Simulation summary

[r²SCAN] HfTa2N in P4/nmm: ρ = 15.23 g cm⁻³, formation energy ΔEcp relative to the most competing phases = 54 meV/atom, energy of cohesion = 7.68 eV per atom, electronic density of states at the Fermi level N(EF) = 0.58 per eV per atom
[r²SCAN+rVV10] non-crystalline Si0.8La0.2O0.706N0.796 (remark: a learned potential made the glass): mass density = 3.708 g cm⁻³, Young's modulus = 129.286 GPa, mean cationic coordination number ⟨CN⟩ = 4.573, mean bond length ⟨d⟩ = 1.959 Å, formation energy = -2.083 eV per atom
[r²SCAN] GaLaO3 in P21/m, no. 11: ρ = 5.80 g cm⁻³, energy of cohesion = 5.98 eV per atom; vs experimental value: GaLaO3 (perovskite, Pnma): density = 7.208 g/cm³ (from unit-cell volume)
[r²SCAN+rVV10] rhombohedral Sb2Te3: ρ = 6.33 g cm⁻³, formation energy ΔEcp relative to the most competing phases = -36 meV/atom, energy of cohesion = 2.75 eV per atom; vs experimental value: density = 6.5 g/cm³ (rhombohedral), cohesive energy = 2.53 eV per atom (heats of formation)
[r²SCAN+rVV10] non-crystalline Si0.92Al0.08O0.135N1.217 (remark: a learned potential made the glass): mass density = 3.016 g cm⁻³, Young's modulus = 243.139 GPa, mean cationic coordination number ⟨CN⟩ = 4.051, mean bond length ⟨d⟩ = 1.745 Å, formation energy = -1.249 eV per atom
[r²SCAN] Dy3Ni6Si2 in Im-3m, no. 229: ρ = 9.04 g cm⁻³, formation energy ΔEcp relative to the most competing phases = -13 meV/atom, electronic density of states at the Fermi level N(EF) = 0.26 per eV per atom
[r²SCAN] Ba4NaS4Si in C2, no. 5: ρ = 3.82 g cm⁻³, energy of cohesion = 4.49 eV per atom
[r²SCAN+rVV10] RhTaTe4 in Pmn21, no. 31: ρ = 8.27 g cm⁻³, formation energy ΔEcp relative to the most competing phases = -19 meV/atom, energy of cohesion = 4.50 eV per atom, electronic density of states at the Fermi level N(EF) = 0.13 per eV per atom
[r²SCAN] B7F12Hf2N7Rb4 in P3, no. 143: ρ = 3.75 g cm⁻³, formation energy ΔEcp relative to the most competing phases = 34 meV/atom, energy of cohesion = 5.87 eV per atom
[r²SCAN] BIn2 in R-3m, no. 166: ρ = 6.33 g cm⁻³, energy of cohesion = 3.58 eV per atom, electronic density of states at the Fermi level N(EF) = 0.30 per eV per atom
[r²SCAN] InP2Sb2Tl3 in C2, no. 5: ρ = 6.774 g cm⁻³, average nearest-neighbor distance = 2.665 Å, unit-cell parameter a = 14.08 Å, lattice parameter b = 6.349 Å, c-axis lattice parameter = 6.341 Å, β (conventional cell) = 116.6 degrees
[r²SCAN] BaCa14Mg in Amm2, no. 38: ρ = 1.75 g cm⁻³
[vdW-DF3-opt2] LiBeN in P21/c: ρ = 1.98 g cm⁻³, formation energy ΔEcp relative to the most competing phases = 46 meV/atom
[r²SCAN+rVV10] MoNb3Se8 in R3m, no. 160: ρ = 6.37 g cm⁻³, formation energy ΔEcp relative to the most competing phases = 15 meV/atom, energy of cohesion = 4.92 eV per atom
[HSE06] Pd7Se4 in P21212, no. 18: ρ = 9.21 g cm⁻³, formation energy ΔEcp relative to the most competing phases = 22 meV/atom; vs experimental value: density = 9.39 g/cm³ (annealed at 405 C)
[r²SCAN] ZnGa2S4 in P-42m: ρ = 3.81 g cm⁻³, formation energy ΔEcp relative to the most competing phases = 9 meV/atom, energy of cohesion = 3.59 eV per atom; vs experimental value: ZnGa2S4 (defect chalcopyrite (uncertain)): density = 3.8 g/cm³
[r²SCAN+rVV10] non-crystalline 59In2O3–29.1GeO2–12Al2O3 (mol%) (remark: a learned potential made the glass): mass density = 6.013 g cm⁻³, Young's modulus = 106.694 GPa, mean cationic coordination number ⟨CN⟩ = 5.233, mean bond length ⟨d⟩ = 2.057 Å, formation energy = -1.973 eV per atom
[r²SCAN+rVV10] NO4Zr in P-1, no. 2: ρ = 3.90 g cm⁻³, formation energy ΔEcp relative to the most competing phases = 51 meV/atom, energy of cohesion = 5.67 eV per atom
[r²SCAN] SrTe2Zn in P-421m, no. 113: ρ = 5.11 g cm⁻³, formation energy ΔEcp relative to the most competing phases = 51 meV/atom, energy of cohesion = 3.21 eV per atom
[r²SCAN+rVV10] amorphous Si51Al49 oxynitride with 47% N (remark: a learned potential made the glass): mass density = 2.973 g cm⁻³, Young's modulus = 180.168 GPa, mean cationic coordination number ⟨CN⟩ = 4.193, mean bond length ⟨d⟩ = 1.777 Å, formation energy = -2.118 eV per atom
[r²SCAN] Co4GaMn3 in I4/mmm, no. 139: ρ = 8.54 g cm⁻³, formation energy ΔEcp relative to the most competing phases = 44 meV/atom, energy of cohesion = 4.08 eV per atom, electronic density of states at the Fermi level N(EF) = 0.62 per eV per atom
[r²SCAN] N4NiSc6 in I4/mmm, no. 139: ρ = 4.40 g cm⁻³, formation energy ΔEcp relative to the most competing phases = 18 meV/atom, energy of cohesion = 6.03 eV per atom, electronic density of states at the Fermi level N(EF) = 0.25 per eV per atom
[PBEsol] C4NbZr3 in C2/m, no. 12: ρ = 7.03 g cm⁻³, formation energy ΔEcp relative to the most competing phases = -1 meV/atom, electronic density of states at the Fermi level N(EF) = 0.24 per eV per atom
[r²SCAN+rVV10] non-crystalline 46.7Al2O3–28La2O3–12.1Y2O3–13.1TiO2 (mol%) (remark: a learned potential made the glass): mass density = 4.61 g cm⁻³